We ran r²SCAN on Bi2 O6 Sr1 (P-31m, #162) and found that its average phonon frequency of the Sr atoms is 121 cm^-1, its average phonon frequency of the Bi atoms is 152 cm^-1 and its average phonon frequency of the O atoms is 400 cm^-1.
When O8 Sn1 W2 (P2/c, #13) is calculated with r²SCAN, the average phonon frequency of the Sn atoms is 201 cm^-1, the average phonon frequency of the W atoms is 199 cm^-1 and the average phonon frequency of the O atoms is 492 cm^-1.
We ran r²SCAN on BaPd2O3 (I41/amd) and found that its average phonon frequency of the Ba atoms is 82 cm^-1, its average phonon frequency of the Pd atoms is 200 cm^-1 and its average phonon frequency of the O atoms is 433 cm^-1.
We ran r²SCAN on CuGa5O8 (F-43m) and found that its average phonon frequency of the Cu atoms is 124 cm^-1, its average phonon frequency of the Ga atoms is 231 cm^-1 and its average phonon frequency of the O atoms is 468 cm^-1.
When B1 H1 O4 Zn2 (P2<sub>1</sub>, #4) is calculated with r²SCAN, the average phonon frequency of the Zn atoms is 187 cm^-1, the average phonon frequency of the H atoms is 1702 cm^-1, the average phonon frequency of the B atoms is 903 cm^-1 and the average phonon frequency of the O atoms is 488 cm^-1.
When Ge1 Sr4 Te5 (I4, #79) is calculated with r²SCAN+rVV10, the average phonon frequency of the Sr atoms is 108 cm^-1, the average phonon frequency of the Ge atoms is 86 cm^-1 and the average phonon frequency of the Te atoms is 88 cm^-1.
We ran r²SCAN+U on tapiolite iron(II) tantalate and found that its average phonon frequency of the Fe atoms is 192 cm^-1, its average phonon frequency of the Ta atoms is 167 cm^-1 and its average phonon frequency of the O atoms is 450 cm^-1.
When Ba2Ni(BO3)2 (C2/m) is calculated with r²SCAN+U, the average phonon frequency of the Ba atoms is 112 cm^-1, the average phonon frequency of the Ni atoms is 195 cm^-1, the average phonon frequency of the B atoms is 880 cm^-1 and the average phonon frequency of the O atoms is 453 cm^-1.
We ran r²SCAN on B2 F1 La1 O4 (Pbca, #61) and found that its average phonon frequency of the La atoms is 134 cm^-1, its average phonon frequency of the B atoms is 912 cm^-1, its average phonon frequency of the O atoms is 524 cm^-1 and its average phonon frequency of the F atoms is 240 cm^-1.
When F6 Li2 Ru1 (P4<sub>2</sub>/mnm, #136) is calculated with r²SCAN, the average phonon frequency of the Li atoms is 336 cm^-1, the average phonon frequency of the Ru atoms is 273 cm^-1 and the average phonon frequency of the F atoms is 318 cm^-1.
When Gd3 In1 O6 (Cmc2<sub>1</sub>, #36) is calculated with r²SCAN, the average phonon frequency of the Gd atoms is 139 cm^-1, the average phonon frequency of the In atoms is 166 cm^-1 and the average phonon frequency of the O atoms is 393 cm^-1.
When SnN2Se2 (C2/m) is calculated with r²SCAN+rVV10, the average phonon frequency of the Sn atoms is 136 cm^-1, the average phonon frequency of the N atoms is 458 cm^-1 and the average phonon frequency of the Se atoms is 141 cm^-1.
We ran r²SCAN on lithium copper pyrophosphate (Li<sub>2</sub>CuP<sub>2</sub>O<sub>7</sub>) (C2/c, #15) and found that its average phonon frequency of the Li atoms is 424 cm^-1, its average phonon frequency of the Cu atoms is 210 cm^-1, its average phonon frequency of the P atoms is 640 cm^-1 and its average phonon frequency of the O atoms is 523 cm^-1.
We ran r²SCAN on Ag1 F1 Mo1 O3 (P2<sub>1</sub>/m, #11) and found that its average phonon frequency of the Ag atoms is 89 cm^-1, its average phonon frequency of the Mo atoms is 275 cm^-1, its average phonon frequency of the O atoms is 430 cm^-1 and its average phonon frequency of the F atoms is 267 cm^-1.
We ran r²SCAN on Na2ZnSiO4 (Pc) and found that its average phonon frequency of the Na atoms is 208 cm^-1, its average phonon frequency of the Zn atoms is 191 cm^-1, its average phonon frequency of the Si atoms is 582 cm^-1 and its average phonon frequency of the O atoms is 475 cm^-1.
When Ag1 In1 Se4 Si1 (I-4, #82) is calculated with r²SCAN+rVV10, the average phonon frequency of the Ag atoms is 76 cm^-1, the average phonon frequency of the In atoms is 120 cm^-1, the average phonon frequency of the Si atoms is 362 cm^-1 and the average phonon frequency of the Se atoms is 149 cm^-1.
When Ba5Bi2O2 (P4/mmm) is calculated with r²SCAN+rVV10, the average phonon frequency of the Ba atoms is 79 cm^-1, the average phonon frequency of the Bi atoms is 62 cm^-1 and the average phonon frequency of the O atoms is 242 cm^-1.
When C3 Ta2 V2 (C2/m, #12) is calculated with r²SCAN, the average phonon frequency of the Ta atoms is 152 cm^-1, the average phonon frequency of the V atoms is 290 cm^-1 and the average phonon frequency of the C atoms is 643 cm^-1.
When Mn1 Rh1 Se4 Ti1 (Cm, #8) is calculated with r²SCAN, the average phonon frequency of the Mn atoms is 134 cm^-1, the average phonon frequency of the Rh atoms is 143 cm^-1, the average phonon frequency of the Ti atoms is 214 cm^-1 and the average phonon frequency of the Se atoms is 151 cm^-1.
When SrPtSb (P-6m2) is calculated with r²SCAN+rVV10, the average phonon frequency of the Sr atoms is 102 cm^-1, the average phonon frequency of the Pt atoms is 87 cm^-1 and the average phonon frequency of the Sb atoms is 129 cm^-1.
We ran r²SCAN+rVV10 on Cs3AuTe2 (R-3c) and found that its average phonon frequency of the Cs atoms is 50 cm^-1, its average phonon frequency of the Au atoms is 67 cm^-1 and its average phonon frequency of the Te atoms is 85 cm^-1.
We ran r²SCAN on K3(CO3)F (R-3c) and found that its average phonon frequency of the K atoms is 135 cm^-1, its average phonon frequency of the C atoms is 976 cm^-1, its average phonon frequency of the O atoms is 448 cm^-1 and its average phonon frequency of the F atoms is 225 cm^-1.
We ran r²SCAN on strontium peroxide (SrO<sub>2</sub>) (I4/mmm, #139) and found that its average phonon frequency of the Sr atoms is 138 cm^-1 and its average phonon frequency of the O atoms is 323 cm^-1.
When Na2 O7 Sb4 (C2/c, #15) is calculated with r²SCAN, the average phonon frequency of the Na atoms is 190 cm^-1, the average phonon frequency of the Sb atoms is 160 cm^-1 and the average phonon frequency of the O atoms is 408 cm^-1.